Formula; Symmetry; observed; Theory; Theoretical density [g/cm3]; Energy above the convex hull of competing phases [meV per atom]; Cohesion energy [eV/atom]
ZnAs2 (zinc diarsenide); P21/c, #14; density 5.08 g/cm³; r2SCAN+rVV10; 5.19; -73; 2.80